Calculated properties

At the DFT (r2SCAN) level, Ni2Pt (No. 12) (remark: In frozen waves, with the same functional and other k-points, the mode nearest to the one at 222i cm⁻¹ lies at 101, so that frequency is doubtful) shows a percent change of axes for 1 percent of volume (a) of 0.35, a percent change of axes for 1 percent of volume (b) of 0.31 and a percent change of axes for 1 percent of volume (c) of 0.34.
According to r2SCAN+rVV10, 2H-NbSe2 has a percent change of axes for 1 percent of volume (a) of 0.14 and a percent change of axes for 1 percent of volume (c) of 0.71.
According to DFT (r2SCAN), CuAu-ordered GaAlN2 has a percent change of axes for 1 percent of volume (a) of 0.33 and a percent change of axes for 1 percent of volume (c) of 0.33.
According to r2SCAN+rVV10, ScSe3 (No. 63) has a percent change of axes for 1 percent of volume (a) of 0.18, a percent change of axes for 1 percent of volume (b) of 0.65 and a percent change of axes for 1 percent of volume (c) of 0.17.
At the DFT (r2SCAN) level, Cr2AlC (No. 160) shows a percent change of axes for 1 percent of volume (a) of 0.34 and a percent change of axes for 1 percent of volume (c) of 0.31.
According to DFT (r2SCAN), Tl2TiO3 (No. 62) has a percent change of axes for 1 percent of volume (a) of 0.36, a percent change of axes for 1 percent of volume (b) of 0.27 and a percent change of axes for 1 percent of volume (c) of 0.38.
According to DFT (r2SCAN), SrSn4 (No. 63) has a percent change of axes for 1 percent of volume (a) of 0.20, a percent change of axes for 1 percent of volume (b) of 0.37 and a percent change of axes for 1 percent of volume (c) of 0.42.
At the DFT (r2SCAN) level, ZrVSi (No. 129) shows a percent change of axes for 1 percent of volume (a) of 0.35 and a percent change of axes for 1 percent of volume (c) of 0.31.
At the DFT (r2SCAN) level, Sc2TiO5 (Cmc21) shows a percent change of axes for 1 percent of volume (a) of 0.29, a percent change of axes for 1 percent of volume (b) of 0.32 and a percent change of axes for 1 percent of volume (c) of 0.39.
At the DFT (r2SCAN) level, baddeleyite-type TiO2 (P21/c) shows a percent change of axes for 1 percent of volume (a) of 0.38, a percent change of axes for 1 percent of volume (b) of 0.16 and a percent change of axes for 1 percent of volume (c) of 0.49.
According to DFT (r2SCAN), La3Re2O10 (C2/m) has a percent change of axes for 1 percent of volume (a) of 0.29, a percent change of axes for 1 percent of volume (b) of 0.12 and a percent change of axes for 1 percent of volume (c) of 0.52.